When BaSr3Sn4O12 (No. 6) is calculated with r²SCAN, the mean Bader basin volume (Ba) is 21.0 Å³, the mean Bader basin volume (Sr) is 16.3 Å³, the mean Bader basin volume (Sn) is 9.5 Å³ and the mean Bader basin volume (O) is 13.5 Å³.

When a neutral V_Rh center in La4Rh (No. 141) (supercell of 30 atoms) is calculated with MVS, the density of states within about 0.4 eV of the Fermi level is 1.244 states/eV per atom.

We ran r²SCAN on In3AlSb4 (I-42m) and found that its mean electronic permittivity is 13.30, its mean static permittivity is 15.2, its mean polar phonon is 23 meV and its mean phonon is 17 meV.

When ScCuSi (No. 194) ((0001) in-plane biaxial strain of +0.8%) is calculated with HSE, the lowest optical phonon at the zone centre (negative if imaginary) is -163.2 cm⁻¹.

We ran r2SCAN+rVV10 on RbY21Ni14Si14Cl14 (No. 147) and found that its density is 4.07 g/cm³, its energy above competing phases is -40 meV/atom, its cohesive energy is 5.27 eV/atom and its states at Fermi level is 0.40 per eV per atom.

When Mg2Hg (No. 129) is calculated with r²SCAN, the density is 6.35 g/cm³, the energy above competing phases is 59 meV/atom, the cohesive energy is 1.46 eV/atom and the states at Fermi level is 0.39 per eV per atom.

We ran r2SCAN+rVV10 on glassy 43.9In2O3–43.2ZnO–12.9SnO2 (mol%) (remark: a learned potential made the glass; this method failed its lab check; its conductivities tend to be low) and found that its Allen-Feldman thermal conductivity at 300 K is 0.803 W/(m K) and its thermal diffusivity at 300 K is 0.314 mm²/s.

When Tl2MgMnO6 (No. 146) is calculated with r²SCAN, the theoretical least direct gap is 1.51 eV and the theoretical band gap with spin-orbit coupling is 1.50 eV.

We ran r²SCAN on Fr2HCl (No. 166) and found that its r2SCAN gap without the coupling is 3.14 eV.

We ran r²SCAN on SrMnHfN3 (No. 11) and found that its Curie Weiss temperature is -1620 K.

When PrMg3 (No. 225) is calculated with r²SCAN, the interband ε2 (3 eV) is 12 and the interband ε2 (5 eV) is 4.7.

When Sc2C3N6 (No. 167) (under an applied pressure of 5 GPa) is calculated with HSE, the theoretical smallest direct gap is 4.755 eV.